Computed values

| Formula | Space group | System | Method | Remark | Result | measured |
|---|---|---|---|---|---|---|
| La9In5S21 | R3 | - | r²SCAN | - | closest In–S contact distance 2.41 Å; closest La–S contact distance 2.86 Å | - |
| CaVSi2O6 | C2/c | at 600 K | r²SCAN+U | - | κ_L 4.3 W/(m·K); lattice contribution to thermal conductivity in the isotopically pure limit 4.3 W/(m·K); lattice thermal conductivity at a crystallite size of 100 nm 3.6 W/(m·K); phonon thermal diffusivity 1.3 mm²/s; C_V per unit volume 3.21 MJ/(m³ K); heat-capacity-weighted anharmonic linewidth (% of frequency) 2.7 | - |
| EuCuSe₂O₆ | #15 | - | r²SCAN | - | magnetic moment per atom 0.60 Bohr magnetons per atom | - |
| In₈ZnAg₃ | #221 | - | r²SCAN | - | formation energy -0.05 eV atom⁻¹ | - |
| VGaI₄ | #10 | - | r²SCAN+U+rVV10 | - | orbital-resolved DOS at E_F for Ga 4s (eV⁻¹ per Ga atom) 0.49; orbital-resolved DOS at E_F for Ga 4p (eV⁻¹ per Ga atom) 0.011; orbital-resolved DOS at E_F for V 3d (eV⁻¹ per V atom) 0.17; orbital-resolved DOS at E_F for I 5p (eV⁻¹ per I atom) 0.18 | - |
| Sn₂Zn₃Pt₂ | #194 | - | r²SCAN | - | absorption cross section per unit volume of a small sphere in water from 400 to 700 nm 17 μm²/μm³; absorption cross section per unit volume of a small sphere in water from 700 to 1350 nm 5.9 μm²/μm³ | - |
| F-43m ZnSe(100) on I-42d SiO2(110) | - | - | r²SCAN+rVV10 | - | minimum interfacial distance 1.84 Å | - |
| pekovite (SrSi₂B₂O₈) | - | (001) surface plane, outermost layer 2 Si, subsurface 3 O | r²SCAN | - | surface energy γ 0.91 J/m^2 | - |
| ordered SrSn₀.₅Ge₀.₅Se₂ | #10 | 119Sn Mössbauer spectrum | r²SCAN+rVV10 | - | isomer shift at Sn nuclei (CaSnO₃ or SnO₂ standard) 4.03 mm/s; Sn quadrupole splitting -0.05 mm/s; main component V_zz of the EFG tensor at Sn 0.61 ×10²¹ V/m²; asymmetry parameter of the electric field gradient at Sn 0.09 | - |
| Ge₂Te₃ | #162 | - | Ziman's formula (on r²SCAN's electron-phonon coupling, with PBEsol's spin-orbit correction) | - | (1/ρ)(dρ/dT) of the phonon-limited resistivity at room temperature in r2SCAN with any SOC correction 0.344 % per K | - |
| NaCdBi | F-43m | - | r²SCAN+rVV10 | - | formation energy -0.28 eV atom⁻¹ | - |
| cesium tetrafluoroantimonate (CsSbF₄) | #55 | - | r²SCAN | - | m_e* 2.40 m0 | - |
| β-sulfuric anhydride(001) | #14 | - | r²SCAN | - | surface energy γ 0.03 J/m^2 | - |
| ordered Ga₀.₈Al₀.₂P₀.₄As₀.₆ | #44 | (010) in-plane biaxial strain of -2.4% | PBEsol | - | strong optical absorption onset E_onset at 10 μm⁻¹ 2.222 eV; reflectance (589 nm) 37.46 %; index of refraction at 589 nm 4.124; index of refraction at 193 nm 1.136; extinction coefficient at 193 nm 2.756 | - |
| C6H2NF5 | Cc | - | HSE06 | - | calculated lowest direct bandgap 3.87 eV; calculated E_gap with SO coupling 3.85 eV | - |
| yttrium fluoride (010)/SrBi₂O₄(100) junction | - | - | r²SCAN+rVV10 with HSE06 band edges | - | VBO (YF₃ relative to SrBi₂O₄) -5.45 eV; CBO (YF₃ relative to SrBi₂O₄) 1.33 eV | - |
| AlAs₀.₃₇₅P₀.₅Sb₀.₁₂₅/In₀.₃₁₂₅Al₀.₆₈₇₅As₀.₃₁₂₅P₀.₆₈₇₅ heterojunction on a (001) GaAs substrate | - | - | HSE06 with spin–orbit coupling | - | CBO (In₀.₃₁₂₅Al₀.₆₈₇₅As₀.₃₁₂₅P₀.₆₈₇₅ relative to AlAs₀.₃₇₅P₀.₅Sb₀.₁₂₅) 0.131 eV; VBO (AlAs₀.₃₇₅P₀.₅Sb₀.₁₂₅ relative to In₀.₃₁₂₅Al₀.₆₈₇₅As₀.₃₁₂₅P₀.₆₈₇₅) 0.148 eV; calculated bandgap of AlAs₀.₃₇₅P₀.₅Sb₀.₁₂₅ 1.762 eV; calculated bandgap of In₀.₃₁₂₅Al₀.₆₈₇₅As₀.₃₁₂₅P₀.₆₈₇₅ 2.042 eV | - |
| zinc orthosilicate-III | #62 | - | r²SCAN | - | D_calc 4.26 g/cm³; ΔE vs. competing phases 14 meV/atom; cohesive energy of the solid 4.93 eV atom⁻¹ | Zn2SiO4 (willemite, R-3): density 4 g/cm³ (specific gravity) |
| Zr₅Pb₄BaO₁₅ | #8 | - | HSE06 | - | calculated bandgap energy 4.27 eV | - |
| Y₃SiN₂(213̄0) | #194 | - | LDA | - | surface energy γ 1.39 J/m^2 | - |
| dicalcium germanide (Ca₂Ge) | #62 | - | r²SCAN with spin–orbit coupling | The undoped crystal's own electrons and holes change the coefficient by 10 μV/K or more up to 10¹⁸ per cm³ at 600 K and up to 10¹⁹ at 900 K, and the second set's often at heavier doping and lower temperature too. Those values, of which some even have their sign reversed, hang on the gap, and on giving electrons and holes the same relaxation time. r2SCAN usually makes a gap too narrow. HSE06 gives these bands a gap of 0.74 eV | σ/τ (undoped, 300 K) 1.5e-05 ×10¹⁸ per Ω m s; σ/τ (undoped, 600 K) 0.014 ×10¹⁸ per Ω m s; σ/τ (undoped, 900 K) 0.18 ×10¹⁸ per Ω m s | - |
| pyrochlore cadmium pyroantimonate | - | - | r²SCAN | - | atomic volume 12.4 Å^3/atom | - |
| Sn₃CuIr₄La₂ | #115 | - | r²SCAN | - | ρλ figure of merit along the worst transport axis 34.4 ×10⁻¹⁶ Ω m² | - |
| WMo2Pt | P4/mmm | - | EAM (force field) | - | bulk modulus 148 GPa | - |